Within r2SCAN+rVV10, GdCd7Zn8AsTe7Se8 (R3m) is found to have a cell volume (hexagonal axes) of 2709 Å³ and a number of atoms in the cell of 96.
Within MACE-MPA-0 (machine-learned potential), NbO10TaV2 (Pm, monoclinic) (remark: doubtful: it relaxed to a cell whose proportions differ from the given one's by over 8%) is found to have a conventional cell volume of 244.0 Å³ and a number of formula units Z of 1.
Sr2OTe (P4/nmm) was studied in HSE, where its unit-cell volume equals 218.3 Å³ and its number of formula units Z equals 2.
Within GGA-PBEsol, Ti2Cr2N3 (I4/mmm) is found to have a cell volume of 132.3 Å³ and a number of atoms in the cell of 14.
Within EAM (force field), CuNiPt10 (P2/m, monoclinic) is found to have a volume of the unit cell of 176.2 Å³ and a number of atoms in the cell of 12.
Within r²SCAN, W2Ru2CN (Imm2) is found to have a volume of the conventional unit cell (12 atoms) of 143.6 Å³.
CsY2TlSe4 (P-6m2) was studied in GGA-PBEsol, where its unit cell volume equals 235.6 Å³, its number of formula units Z equals 1 and its volume per atom equals 29.45 Å³.
D022 Ni3V was studied in r²SCAN, where its conventional cell volume (8 atoms) equals 86.80 Å³ and its volume per atom equals 10.85 Å³.
C49 titanium disilicide was studied in GGA-PBEsol, where its cell volume (Z = 4) equals 166.9 Å³ and its volume per atom equals 13.91 Å³.
Na2O2Zn (P21/c, monoclinic) was studied in r²SCAN, where its volume of the unit cell (20 atoms) equals 258.8 Å³.
Ge2N2O (Cmc21, orthorhombic) was studied in GGA-PBEsol, where its unit cell volume (Z = 4) equals 277.0 Å³.
FHoSe (Pnma, orthorhombic) was studied in r2SCAN+rVV10, where its conventional cell volume (Z = 4) equals 248.8 Å³ and its volume per atom equals 20.73 Å³.
niobium diboride (NbB2) (Cmmm, orthorhombic) was studied in RPBE, where its unit cell volume equals 57.01 Å³ and its number of formula units Z equals 2.
Within optB86b-vdW, Ge2Se3 (R-3m, rhombohedral) is found to have a unit cell volume (hexagonal axes, Z = 3) of 333.6 Å³.
AlGa3N6Sc2 (P3m1, trigonal) was studied in PET-OMat-S (machine-learned potential), where its cell volume (12 atoms) equals 121.7 Å³.
InKSe2 (C2/c, monoclinic) was studied in revTPSS, where its cell volume equals 2081 Å³, its number of formula units Z equals 16 and its volume per atom equals 32.51 Å³.
Au6LuSb8Sc5 (I-4, tetragonal) was studied in r²SCAN, where its conventional cell volume equals 902.0 Å³, its number of formula units Z equals 2 and its volume per atom equals 22.55 Å³.
Co6RhPt (P-6m2) was studied in r²SCAN, where its unit-cell volume (Z = 1) equals 94.56 Å³ and its volume per atom equals 11.82 Å³.
Within r²SCAN, Ac2CrH6 (Fm-3m) is found to have a unit cell volume (36 atoms) of 454.7 Å³ and a volume per atom of 12.63 Å³.
AlCu3 (P21/m, monoclinic) was studied in PET-OMAD-S (machine-learned potential), where its volume of the conventional unit cell (Z = 2) equals 97.36 Å³.
Within r²SCAN, Cl2Hg2P (C2/m, monoclinic) is found to have a volume of the unit cell (20 atoms) of 481.2 Å³ and a volume per atom of 24.06 Å³.
rock salt zinc telluride (Fm-3m, cubic) was studied in HSE, where its unit-cell volume (8 atoms) equals 188.7 Å³ and its volume per atom equals 23.59 Å³.
Rb2NaLiZn2O4 (Cm) was studied in r²SCAN, where its volume of the unit cell equals 301.8 Å³, its number of atoms in the cell equals 20 and its volume per atom equals 15.09 Å³.
BeGa4S7 (Imm2, orthorhombic) was studied in r²SCAN, where its volume of the unit cell equals 490.3 Å³ and its number of atoms in the cell equals 24.